DFT results

Crystal & Symmetry & Functional & Remark & Result \\
\hline
Cd4MnSe2Te3 & Imm2, No. 44 & PET-OMat-S (machine-learned potential) & not the ground state & unit cell volume 655.1 Å³; number of formula units Z 2 \\
SiGe & P3m1 & LAK & - & unit cell volume 133.0 Å³; number of atoms in the cell 6 \\